{"compound": "Ge2PtS2Te", "space_group": "No. 156", "method": "PET-OMAD-S (machine-learned potential)", "unit cell volume (Z = 1) [Å³]": 115.9}
{"compound": "FeSc6As2", "space_group": "No. 189", "method": "DFT-PBEsol", "unit cell volume (Z = 1) [Å³]": 170.8}
{"compound": "SiI4", "space_group": "Pa-3", "method": "PBE0", "unit cell volume (Z = 8) [Å³]": 2186}
{"compound": "Pt5NiTi", "space_group": "No. 123", "method": "EAM (force field)", "unit cell volume [Å³]": 106.5, "number of atoms in the cell": 7}
{"compound": "SnTiO2", "space_group": "No. 10", "method": "r2SCAN+U+rVV10", "unit cell volume [Å³]": 1179, "number of formula units Z": 20}
{"compound": "AlIn2P2Sb", "space_group": "No. 44", "method": "MACE-MPA-0 (machine-learned potential)", "unit cell volume (12 atoms) [Å³]": 328.1}
{"compound": "Al2AgS3I", "space_group": "No. 8", "method": "PET-MAD-S 1.6 (machine-learned potential)", "unit cell volume [Å³]": 344.1, "number of formula units Z": 2, "volume per atom [Å³]": 24.58}
{"compound": "Ti3HfSi4", "space_group": "No. 6", "method": "DFT-PBEsol", "unit cell volume [Å³]": 121.2, "number of formula units Z": 1, "volume per atom [Å³]": 15.15}
{"compound": "HgZnGeS4", "space_group": "I-4", "method": "DFT (r2SCAN)", "unit cell volume [Å³]": 325.8, "number of formula units Z": 2}
{"compound": "Au2SrBa4S7O", "space_group": "No. 8", "method": "PET-MAD-S 1.6 (machine-learned potential)", "unit cell volume (Z = 2) [Å³]": 792.1}
{"compound": "Be3FeO4", "space_group": "P-43m", "method": "r2SCAN+U", "unit cell volume (Z = 1) [Å³]": 65.76}
{"compound": "LaBa2CsBr8", "space_group": "No. 47", "method": "r2SCAN+rVV10", "unit cell volume [Å³]": 451.1, "number of formula units Z": 1, "volume per atom [Å³]": 37.59}
{"compound": "Cu2SrAsSb", "space_group": "No. 129", "method": "SevenNet-0 (machine-learned potential)", "unit cell volume [Å³]": 207.9, "number of formula units Z": 2}
{"compound": "Hg2Ag3KGe2S8", "space_group": "No. 81", "method": "DFT (r2SCAN)", "unit cell volume (16 atoms) [Å³]": 386.9, "volume per atom [Å³]": 24.18}
{"compound": "PtTaS3Se", "space_group": "No. 156", "method": "r2SCAN+rVV10", "unit cell volume (6 atoms) [Å³]": 120.7}
{"compound": "Mo2Ru4AgAl", "space_group": "R-3m", "method": "DFT (LDA)", "unit cell volume (hexagonal axes) [Å³]": 335.8, "number of atoms in the cell": 24}